Simulation summary

[DFT-PBEsol] rhombohedral NaCa₂InBr₆ (space group R3, no. 146): hole mass (harmonic mean over directions) = 3.299 m_e, shear modulus (Hill average) = 7.21 GPa, Young's modulus (Hill average) = 19.55 GPa, elastic constant C11 = 32.81 GPa, elastic constant C12 = 20.10 GPa, elastic constant C13 = 17.89 GPa
[DFT (r2SCAN)] tetragonal CaBiSe₂F (space group P4/nmm, no. 129): hole mass (harmonic mean over directions) = 0.175 m_e, median energy of the optical transitions = 2.216 eV
[DFT (LDA)] monoclinic KSeO₂Cl (space group P2₁/m, no. 11) (remark: doubtful): hole mass (harmonic mean over directions) = 0.764 m_e
[DFT-PBEsol] cubic Cs₂LiRhF₆ (space group Fm3̄m, no. 225) (remark: doubtful): hole mass (harmonic mean over directions) = 8.190 m_e
[rev-vdW-DF2] rhombohedral magnesium scandium sulfide (space group R3̄m, no. 166), applied [112̄0]–[11̄00] shear of +1.8%: hole mass (harmonic mean over directions) = 2.013 m_e, energy relative to the unstrained cell = 0.344 meV/atom, shear stress = 0.257 GPa
[DFT (r2SCAN)] cubic Ag₃TlHfS₄ (space group P4̄3m, no. 215): hole mass (harmonic mean over directions) = 0.803 m_e, shear modulus (Hill average) = 4.55 GPa, Young's modulus (Hill average) = 13.10 GPa, elastic constant C11 = 58.28 GPa, elastic constant C12 = 25.62 GPa
[BEEF-vdW] Sc5AgSe8 (space group I-4): hole mass (harmonic mean over directions) = 0.801 m_e
[DFT-PBEsol] rhombohedral GeCdZn₅Se₇ (space group R3m, no. 160): hole mass (harmonic mean over directions) = 0.402 m_e
[DFT (r2SCAN)] orthorhombic CaZnSSe (space group Pmm2, no. 25) (remark: doubtful): hole mass (harmonic mean over directions) = 1.472 m_e
[DFT-PBEsol] monoclinic ScAg₃As₂O₈ (space group C2/m, no. 12), +0.8% (100) biaxial strain (remark: doubtful): hole mass (harmonic mean over directions) = 3.015 m_e
[TASK] trigonal LiHf₂N₃ (space group P3̄m1, no. 164): hole mass (harmonic mean over directions) = 0.798 m_e
[TASK] monoclinic SrMoWS₆ (space group C2/c, no. 15) (remark: doubtful): hole mass (harmonic mean over directions) = 0.702 m_e